Compound, Space group, System, measured, Theory, Remark, Result
Mg4MnPt5, P4/mmm, -, -, DFT (r2SCAN), -, field gradient Vzz (Mn) -2.21 ×10²¹ V/m²; field gradient's asymmetry (Mn) 0.00; quadrupole coupling size (Mn) 17.6 MHz; highest NQR line (Mn) 5.29 MHz
KNb2O9Rb2Ta, P3m1, -, -, MACE-MPA-0 (machine-learned potential), -, energy of formation -2.61 eV/atom
La2PdAgZn4, Amm2, -, -, DFT (r2SCAN), -, mean Bader basin volume (La) 22.4 Å³; mean Bader basin volume (Pd) 22.6 Å³; mean Bader basin volume (Ag) 22.0 Å³; mean Bader basin volume (Zn) 18.1 Å³
intermetallic PdInGa3, P21/m, -, -, DFT (r2SCAN), -, "electrons per atom (filled shells, Pd 4d) 9.2; band centre from the Fermi level (filled shells, Pd 4d) -4.05 eV; electrons per atom (filled shells, In 5s) 1.2; band centre from the Fermi level (filled shells, In 5s) -4.86 eV; electrons per atom (filled shells, In 5p) 1.7; band centre from the Fermi level (filled shells, In 5p) -3.85 eV"
intermetallic Pd6PtAg5, Immm, -, -, DFT (r2SCAN), -, interband ε2 (0.5 eV) 105; interband ε2 (0.75 eV) 49; interband ε2 (1 eV) 35; interband ε2 (1.25 eV) 28; interband ε2 (1.5 eV) 22; interband ε2 (2 eV) 16
thallium calcium plutonium bromide TlCa2PuBr8, P2/m, -, -, r²SCAN+U, -, volume 35.8 Å³/atom
Mo2Co3Cu, P-6m2, -, -, DFT-PBEsol, doubtful, spin polarisation near the Fermi level -6.01 %; shear modulus (Hill average) 76.77 GPa; Young's modulus (Hill average) 207.2 GPa; elastic constant C11 322.4 GPa; elastic constant C12 221.3 GPa; elastic constant C13 143.2 GPa
S2Sb5Se5, C2/m, "(100)-oriented surface, film thickness 19.7 Å", -, DFT (r2SCAN), -, density of states within about 0.2 eV of the Fermi level 0.302 states/eV per atom
half-Heusler BiHfIr, -, -, -, DFT-PBEsol, -, bulk modulus 153 GPa
AsCdNTh, R-3m, -1.5% uniaxial strain parallel to [11-20], -, DFT-PBEsol, -, theoretical smallest direct gap 0.458 eV
vanadium tungsten oxide V2WO8, Cm, "nitrogen substitutional on oxygen, Wyckoff position 2a (0.9, 0, 0.11)", -, hybrid DFT (HSE06), -, transition level above valence band (0/-1) 1.77 eV; transition level below conduction band (0/-1) 0.90 eV
Zn2YSnN, P4/mmm, -, -, DFT (r2SCAN), -, "resistivity times mean free path, ρλ (along c) 74.33 10⁻¹⁶ Ω m²"
thallium silver bismuth chloride TlAg2BiCl6, R-3, -, -, DFT-PBEsol, doubtful, hole mass (harmonic mean over directions) 2.357 m_e
sodium barium neptunium chloride Na2BaNpCl8, P2/m, -, -, r²SCAN+U, -, energy above hull 69 meV/atom; density 3.13 g/cm³
C13H11CuN3O2S, P-1, -, -, r²SCAN+rVV10, -, quadrupole coupling size (S) 35.8 MHz; highest NQR line (S) 17.9 MHz
intermetallic Rh10ZnCd, I4/mmm, -, -, hybrid DFT (HSE06), -, energy of formation -0.05 eV/atom
dolomite CaMg(CO3)2, R-3, Al on Mg's site, -, r²SCAN with HSE06 band edges, -, unpaired electrons (charge +1) 0.00; unpaired electrons (charge -1) 0.00; unpaired electrons (charge -2) 1; unpaired electrons (charge -3) 0.00
potassium copper oxide KCuO2, Pmmm, (100)-oriented surface, -, DFT (r2SCAN), may be polar, surface energy 1.16 J/m2
AgGa5Se4S4, P-42m, -, -, DFT (r2SCAN), -, "rms displacement at 298 K (S, c) 0.102 Å; rms displacement at 298 K (S, perpendicular to c) 0.098 Å"
GeMn2Se4, Cmmm, at the lattice parameters of Mn2SnSe4, -, PBEsol+DMFT, -, theoretical band gap 0.00 eV
intermetallic Sr2NiCu, R3m, -, -, MACE-MPA-0 (machine-learned potential), -, shear modulus (Hill average) 12.96 GPa; Young's modulus (Hill average) 33.35 GPa; elastic constant C11 58.51 GPa; elastic constant C12 21.23 GPa; elastic constant C13 11.50 GPa; elastic constant C33 37.51 GPa
spinel CdCr2Se4, Fd-3m, -, "saturation magnetisation = 0.448 T (spinel, 4.2 K)", DFT (r2SCAN), -, magnetisation 0.44 T
BaMn2CmO5, P4/mmm, -, -, r²SCAN+U, -, "sizes of spin moments (with spin-orbit coupling, Mn) 3.69 μB; sizes of spin moments (with spin-orbit coupling, Cm) 6.32 μB; net spin moment (with spin-orbit coupling) 6.80 μB per formula unit"
magnesium ruthenium boride MgRuB4, Pbam, -, -, DFT (r2SCAN), -, interband ε2 (3 eV) 11; interband ε2 (5 eV) 11